First-principles data

Crystal & Symmetry & Functional & Net moment [μB/formula unit] \\
\hline
trigonal InAlCo2 & P-3m1 & GGA-PBEsol & 0.34 \\